r2SCAN predicts that As3Ca2Mg5N2 (space group I4/mmm, No. 139) has an ε″ (interband, 0.5 eV) of 15, an ε″ (interband, 0.75 eV) of 9.2, an ε″ (interband, 1 eV) of 7.7, an ε″ (interband, 1.25 eV) of 4.1, an ε″ (interband, 1.5 eV) of 2.6 and an ε″ (interband, 2 eV) of 0.62.